First-principles data

With rVV10, we obtain for Nb$_{4}$WSe$_{10}$ [R3m] a unit cell volume (hexagonal axes, Z = 3) of 1010 Å³. Calculations on MoRu3 [Pm-3m] with GGA-PBE yield a unit cell volume (Z = 1) of 56.97 Å³ and a volume per atom of 14.24 Å³.